La8InGa2 (Immm, #71) was studied in r²SCAN, where its volume of the unit cell equals 688.6 Å³ and its number of formula units Z equals 2.

CsCl-type LaCd was studied in r²SCAN, where its unit-cell volume (2 atoms) equals 60.74 Å³.